| Compound | Symmetry | System | Functional | Result |
|---|---|---|---|---|
| LaCu₃Rh₄O₁₂ | Im-3 | - | r2SCAN+U | formation energy -1.33 eV per atom |
| K₂MgSnBr₆ | P2₁/c | - | r2SCAN+rVV10 | mean Bader charge on potassium atoms 0.85 e; mean Bader charge on magnesium atoms 1.71 e; mean Bader charge on tin atoms 1.21 e; mean Bader charge on bromine atoms -0.77 e |
| LuCu4In | F-43m | - | r2SCAN | mean density of states in a window of roughly ±0.2 eV centred on EF 0.101 states/eV per atom |
| IrSbAs | P2₁/c | - | HSE06 + spin-orbit coupling | S (undoped, τ ∝ 1/DOS, 600 K) 188 μV/K; S (undoped, τ ∝ 1/DOS, 900 K) 285 μV/K |
| Be2AgGaSe4 | I-42m | - | PBEsol | hole effective mass mh* harmonically averaged over directions 0.313 m_e; shear modulus (VRH average) 31.19 GPa; Hill-averaged Young's modulus 81.46 GPa; C11 96.98 GPa; C12 53.96 GPa |
| NiH6I2 | C2/m | - | r2SCAN+rVV10 | mean Bader charge on nickel atoms 0.41 e; mean Bader charge on hydrogen atoms -0.01 e; mean Bader charge on iodine atoms -0.17 e |
| open-framework Si (Si24) | - | [010] axis strained by +1.6%, remaining dimensions unchanged | LDA | lowest Γ-point phonon frequency excluding acoustic modes (imaginary reported as negative) 56.76 cm⁻¹ |
| PbHgZn₂Te₄ | P3m1 | - | HSE12 | calculated minimum direct band gap 1.837 eV; hole effective mass mh* harmonically averaged over directions 0.488 m_e; median ħω of optical transitions 4.534 eV |
| Ti8LiPdZn2 | I4/mmm | - | PET-OMAD-S (machine-learned potential) | incompressibility 107 GPa |
| FePtAl₂ | Fm-3m | - | r2SCAN | maximum on-site magnetic moment 1.76 μB; Js 0.00 T; absolute value of the spin polarization at EF 0.00 %; E(lowest non-FM order) − E(FM) -153 meV per magnetic atom |
| P4/mmm MnAl(001) on Fm-3m Cu(100) | - | - | r2SCAN+rVV10 | interface separation energy 3.25 J/m²; shortest nearest-neighbor distance across the interface 2.39 angstrom; ΔΦ (MnAl relative to Cu) -0.195 eV |
| SrPdNiAl₅ | Imm2 | - | PET-OMat-S (machine-learned potential) | atomic volume 18.4 Å3/atom |